Calculated properties

According to SevenNet-0 (machine-learned potential), a substitutional Mg impurity at the Ag site (MgAg) (site 4 of 6) in Au-Ag-In compound AuAg₃In₂ (space group P3m1) (1 out of 24) has a substitution energy of -0.5 eV.
According to DFT-LDA, a substitutional Ga impurity at the Hg site (GaHg) (site 1 of 3) in Hg₃Cd₅Se₄Te₄ (space group Pm) (1 out of 6) (remark: doubtful: it includes the strain energy of another functional's geometry) has a substitution energy of 0.0 eV.
At the HSE06 hybrid DFT level, Cd substituting for Au in Nb3Au (space group P4/mmm) (1 in 8) (remark: doubtful: it includes the strain energy of another functional's geometry) shows a substitution energy of 0.7 eV.
At the DFT (PBEsol) level, a substitutional W impurity at the vanadium site (W_{V}) in Hf-V-Ga compound HfVGa (space group Imma) (1 out of 12) (remark: doubtful: it relaxed to a cell whose proportions differ from the given one's by over 8%) shows a substitution energy of 0.2 eV.
At the SOGGA level, a substitutional Ga impurity at the Al site (GaAl) (next to 10 Al and 3 Co) in Co-Al compound Co₂Al₅ (space group P6₃/mmc) (1 out of 20) shows a substitution energy of 0.1 eV.
According to r2SCAN meta-GGA, a substitutional Zn impurity at the Ni site (ZnNi) in Hf₃NiSi₃ (hafnium nickel silicide) (space group C2/m) (1 out of 6) has a substitution energy of 1.5 eV.
According to MACE-MPA-0 (machine-learned potential), a substitutional Sn impurity at the In site (SnIn) in indium bismuthide (InBi) (space group P6̄m2) (1 out of 18) has a substitution energy of 0.0 eV.
According to PET-OMat-S (machine-learned potential), a substitutional Ga impurity at the Al site (GaAl) in Heusler AlCo₂Ti (space group Fm3̄m) (1 out of 8) has a substitution energy of 0.4 eV.
According to DFT (PBEsol), a substitutional Be impurity at the O site (BeO) in tetragonal barium peroxide (space group I4/mmm) (1 out of 32) has a substitution energy of 2.9 eV.
At the r2SCAN+D3(BJ)-ATM level, a substitutional In impurity at the Al site (InAl) in LuAP (LuAlO₃) (space group Imma) (1 out of 8) shows a substitution energy of 5.5 eV.
According to r2SCAN+rVV10, a substitutional Na impurity at the Hf site (NaHf) in hafnium pentatelluride (HfTe₅) (space group Cmcm) (1 out of 6) has a substitution energy of 2.7 eV.
According to r2SCAN meta-GGA, a substitutional La impurity at the Ca site (LaCa) in Ca-Ru-Zn compound Ca₂RuZn₃ (space group R3̄m) (1 out of 8) has a substitution energy of -0.1 eV.
At the DFT (PBEsol) level, a substitutional Ag impurity at the Ru site (AgRu) in Nb-Ru-Au compound Nb₆RuAu (space group Pm3̄) (1 out of 4) shows a substitution energy of 1.5 eV.
According to DFT (PBEsol), a Rb substitutional on K in potassium hexafluorobromate (space group R-3m) (1 in every 8 substituted) has a substitution energy of -0.1 eV.
According to DFT-LDA, a substitutional S impurity at the Te site (STe) (site 2 of 5) in SnGe₇Se₃Te₅ (space group Pm) (1 out of 10) (remark: doubtful: it includes the strain energy of another functional's geometry) has a substitution energy of -0.4 eV.
According to HSE06 hybrid DFT, a substitutional Nb impurity at the Ta site (NbTa) in Ba₃LaTa₂O₉ (barium lanthanum tantalum oxide) (space group P3̄m1) (1 out of 6) has a substitution energy of 0.3 eV.
At the rev-vdW-DF2 level, a substitutional I impurity at the Te site (ITe) (site 5 of 5) in Bi₂Sb₂STe₅ (space group Cm) (1 out of 15) (remark: doubtful) shows a substitution energy of -0.1 eV.